Calculated properties

r2SCAN+D3(BJ) run on Hf2Se4Br3Cl (P1) finished: average distance from Br to its 2 nearest neighbors = 2.752 angstrom